Ga3FeLa4O12 (P-1) by r2SCAN+U → volume of the conventional unit cell (20 atoms) 238.8 Å³, volume per atom 11.94 Å³
In5YN6 (P-3m1) by DFT-LDA → unit cell volume 152.2 Å³, number of atoms in the cell 12
HgCdSTe (P3m1) by SevenNet-l3i5 (machine-learned potential) → volume of the unit cell 125.9 Å³, number of formula units Z 1
FeAgCo4 (Pmm2) by EAM (force field) → conventional cell volume (Z = 1) 74.22 Å³
ZrTeHBr (R3m) by MACE-MPA-0+D3(BJ) (machine-learned potential) → unit cell volume (hexagonal axes) 248.1 Å³, number of atoms in the cell 12
CuMoF6 (R-3) by PET-OMat-S (machine-learned potential) → unit-cell volume (hexagonal axes) 333.0 Å³, number of formula units Z 3
CrLi2Se2 (P-4m2) by SevenNet-0 (machine-learned potential) → volume of the unit cell 110.6 Å³, number of formula units Z 1
ThP2 (Fm-3m) by r2SCAN+rVV10 → unit cell volume 300.4 Å³, number of atoms in the cell 12, volume per atom 25.03 Å³
Mo3HfC2N2 (R-3m) by DFT (PBEsol) → volume of the unit cell (hexagonal axes) 251.8 Å³, number of formula units Z 3, volume per atom 10.49 Å³
chalcopyrite FeAgSe2 by DFT (PBE) → cell volume (16 atoms) 385.9 Å³
NiCeAs2 (P4/nmm) by DFT (PBEsol) → unit cell volume 146.1 Å³, number of atoms in the cell 8
AlScB2N4 (Pm) by MACE-MPA-0 (machine-learned potential) → unit cell volume 70.64 Å³, number of atoms in the cell 8
Ba2SrY3Ag3Al3 (Imm2) by HSE12 → conventional cell volume 685.3 Å³, number of formula units Z 2
Ca5Te3SSe (Cm) by SevenNet-0 (machine-learned potential) → conventional cell volume 594.8 Å³, number of atoms in the cell 20
AlGaN2 (R-3m) by DFT (PBEsol) → cell volume V (hexagonal axes) 212.3 Å³, number of formula units Z 6, volume per atom 8.847 Å³
BiIn2AgNi3 (Cm) by MACE-MPA-0 (machine-learned potential) → volume of the unit cell 258.6 Å³, number of atoms in the cell 14
Zn4Pt5Fe (P4/mmm) by r2SCAN+rVV10 → unit cell volume (Z = 1) 139.5 Å³, volume per atom 13.95 Å³
ScOI (C2/m) by HSE06+D3(BJ) → cell volume V 511.7 Å³, number of atoms in the cell 24, volume per atom 21.32 Å³
CrCs2Cl5 (P4/mmm) by r2SCAN+U+rVV10 → cell volume 257.3 Å³, number of atoms in the cell 8
Zr6Pb2C3Bi4 (C2/m) by SCAN → cell volume V (30 atoms) 678.6 Å³
Ga7ZnZr2 (Immm) by DFT (PBE) → unit cell volume (Z = 2) 357.6 Å³, volume per atom 17.88 Å³
post-perovskite PtCaO3 by HSE06+D3 → cell volume V 220.4 Å³, number of atoms in the cell 20, volume per atom 11.02 Å³
AgZnAlTe3 (P1) by DFT (PBEsol) → unit cell volume 175.6 Å³, number of formula units Z 1
Lu6VSb2 (Cmcm) by DFT (r2SCAN) → volume of the unit cell (36 atoms) 919.1 Å³, volume per atom 25.53 Å³